derived from HSE06, and from the study of self-trapping (r2SCAN, with the carrier's self-interaction removed), with any spin-orbit correction run on ordered PbZr0.75Ti0.25O3 in Pm finished: computed energy gap, corrected for any spin-orbit coupling, minus the depth of the self-trapped electron state below the CBM = 2.23 eV